DFT results

Q: What does r2SCAN+rVV10 give for Tl3TaSe4 (I-43m)?
A: The hull distance is 0.0 meV/atom, the crystal binding energy relative to isolated atoms is 3.95 eV per atom, the ρ is 7.55 g/cm^3 and the energy of formation including the spin-orbit interaction is -0.623 eV per atom.